First-principles data

According to r²SCAN, Li2SrTa2O7 [Cmcm] (at 300 K) has a frequency ω at which the normalized cumulative κL of 100 nm grains reaches 50% of 89 cm^-1 and a frequency ω at which the normalized cumulative κL of 100 nm grains reaches 90% of 348 cm^-1. According to r²SCAN, orthorhombic gadolinium indate (at 300 kelvin) has a frequency ω at which the normalized cumulative κL of 100 nm grains reaches 50% of 89 cm^-1 and a frequency ω at which the normalized cumulative κL of 100 nm grains reaches 90% of 436 cm^-1. At the r²SCAN+rVV10 level, MgMnGa₄Se₈ [C2, #5] (at 600 kelvin) shows a frequency ω at which the normalized cumulative κL of 100 nm grains reaches 50% of 41 cm^-1 and a frequency ω at which the normalized cumulative κL of 100 nm grains reaches 90% of 88 cm^-1. At the r²SCAN+rVV10 level, Ag₆TaVS₈ [P-4m2, #115] (at 300 kelvin) shows a frequency ω at which the normalized cumulative κL of 100 nm grains reaches 50% of 23 cm^-1 and a frequency ω at which the normalized cumulative κL of 100 nm grains reaches 90% of 48 cm^-1. At the r²SCAN+U level, goethite (iron oxyhydroxide) [Pnma, #62] (at 300 kelvin) shows a frequency ω at which the normalized cumulative κL of 100 nm grains reaches 50% of 124 cm^-1 and a frequency ω at which the normalized cumulative κL of 100 nm grains reaches 90% of 269 cm^-1. At the r²SCAN level, gadolinium pyrosilicate [P2₁/c, #14] (at 600 kelvin) shows a frequency ω at which the normalized cumulative κL of 100 nm grains reaches 50% of 69 cm^-1 and a frequency ω at which the normalized cumulative κL of 100 nm grains reaches 90% of 445 cm^-1. At the r²SCAN level, potassium aurate [Pmmm, #47] (at 600 kelvin) shows a frequency ω at which the normalized cumulative κL of 100 nm grains reaches 50% of 97 cm^-1 and a frequency ω at which the normalized cumulative κL of 100 nm grains reaches 90% of 264 cm^-1. At the r²SCAN level, TiMnCoSn [F-43m] (at 300 K) shows a frequency ω at which the normalized cumulative κL of 100 nm grains reaches 50% of 61 cm^-1 and a frequency ω at which the normalized cumulative κL of 100 nm grains reaches 90% of 155 cm^-1.